Computed values

According to TPSS, a neutral missing silicon atom (site 1 of 2) in MgRh2Zn3Si2 (space group P3m1, #156) (32-atom supercell, elemental reference states) (remark: doubtful: it includes the strain energy of another functional's geometry) has a formation energy of 2.14 eV.
According to OFR2, a neutral missing palladium atom in Sr2PtPd3 (space group R-3m, #166) (24-atom supercell, elemental reference states) (remark: doubtful: it includes the strain energy of another functional's geometry) has a formation energy of 1.82 eV.
According to PBEsol+D3(BJ), a neutral missing aluminum atom in Ga2AlBAs4 (space group R3m, #160) (72-atom supercell, elemental reference states) (remark: doubtful: it includes the strain energy of another functional's geometry) has a formation energy of 2.73 eV.
According to r2SCAN, a neutral Sn vacancy in Heusler Pd2HfSn (space group Fm-3m) (Sn-rich) has a formation energy of 1.96 eV.